Simulation summary

crystal, symmetry, functional, result
MgNb2Rh3, No. 123, r2SCAN meta-GGA, Nb 4d partial density of states at the Fermi level per eV per Nb atom 1.29; Rh 4d partial density of states at the Fermi level per eV per Rh atom 0.54
RuRh5, No. 123, r2SCAN meta-GGA, Ru 4d partial density of states at the Fermi level per eV per Ru atom 1.08; Rh 4d partial density of states at the Fermi level per eV per Rh atom 1.09
La3Y3MgS8, No. 166, r2SCAN meta-GGA, La 5d partial density of states at the Fermi level per eV per La atom 0.60; La 4f partial density of states at the Fermi level per eV per La atom 0.13; Y 4d partial density of states at the Fermi level per eV per Y atom 0.44; S 3p partial density of states at the Fermi level per eV per S atom 0.041
Y4Ga2S, No. 12, r2SCAN meta-GGA, Y 4d partial density of states at the Fermi level per eV per Y atom 0.64; Ga 4s partial density of states at the Fermi level per eV per Ga atom 0.011; Ga 4p partial density of states at the Fermi level per eV per Ga atom 0.19; S 3p partial density of states at the Fermi level per eV per S atom 0.037